Calculated properties

formula; symmetry; functional; result
tetragonal LaFe2Al9; No. 141; r²SCAN; "volume dependence of the magnetic moment, ∂ln m/∂ln V 5.38; B 86.5 GPa"
triclinic YbVO3; No. 2; r²SCAN+U; DOS at the Fermi level 0.62 per eV per atom